We ran HSE06 hybrid DFT on tetragonal Cs<sub>4</sub>IO<sub>5</sub> (I4) and found that its calculated lowest direct bandgap is 2.76 eV and its calculated E<sub>g</sub> (with SOC) is 1.57 eV.
When monoclinic BiRbGeS<sub>4</sub> (P2<sub>1</sub>/c) (on the r2SCAN+rVV10 structure) is calculated with HSE06 hybrid DFT, the calculated lowest direct bandgap is 2.71 eV.
When orthorhombic AlZnAsSe (Pmm2) is calculated with HSE06 hybrid DFT, the calculated lowest direct bandgap is 1.91 eV.
We ran r2SCAN+U on NiMn4O8 (C2/m) and found that its calculated lowest direct bandgap is 1.64 eV.